Computed values

## benitoite-type BaSi$_4$O$_9$
r2SCAN results
constant-volume temperature coefficient of the bandgap at room temperature: -0.70 meV/K
fixed-lattice el-ph contribution to ΔE$_g$(ZPR): -614 meV
electron-phonon renormalization of the band gap at room temperature (fixed lattice): -735 meV

## orthorhombic Cu$_2$ZnSiSe$_4$
r2SCAN results
temperature derivative of the energy gap at room temperature: -0.26 meV/K
zero-point motion correction to the bandgap: -65 meV
vibrational correction to the energy gap at room temperature including zero-point motion: -111 meV
ΔE$_g$ (0 K → 300 K): -46 meV
mean ε$_∞$: 8.00

## corundum-type Mg4Ta2O9 (space group P-3c1)
r2SCAN results
dE_g/dT due to thermal expansion at room temperature: -0.01 meV/K
zero-point lattice expansion (ZPLE) contribution to the band gap ZPR: -8 meV
lattice-expansion term of the band-gap renormalisation at room temperature: -8 meV

## CsSm$_2$CuSe$_4$ (space group Cmcm, no. 63)
r2SCAN results
remark: 4f levels left out
constant-volume temperature coefficient of the bandgap at room temperature: -0.33 meV/K
fixed-lattice el-ph contribution to ΔE$_g$(ZPR): -91 meV
electron-phonon renormalization of the band gap at room temperature (fixed lattice): -158 meV

## zinc-blende Ge$_{0.5}$Si$_{0.5}$ (space group F$\bar{4}$3m, no. 216)
r2SCAN results
constant-volume temperature coefficient of the bandgap at room temperature: -0.27 meV/K
fixed-lattice el-ph contribution to ΔE$_g$(ZPR): -55 meV
electron-phonon renormalization of the band gap at room temperature (fixed lattice): -105 meV

## Cu$_2$CdSiTe$_2$Se$_2$ (space group Fmm2, no. 42)
r2SCAN results
constant-volume temperature coefficient of the bandgap at room temperature: -0.15 meV/K
fixed-lattice el-ph contribution to ΔE$_g$(ZPR): -28 meV
electron-phonon renormalization of the band gap at room temperature (fixed lattice): -60 meV

## Bi$_2$O$_2$Se (space group I4/mmm, no. 139)
r2SCAN results
constant-volume temperature coefficient of the bandgap at room temperature: 0.06 meV/K
fixed-lattice el-ph contribution to ΔE$_g$(ZPR): -107 meV
electron-phonon renormalization of the band gap at room temperature (fixed lattice): -67 meV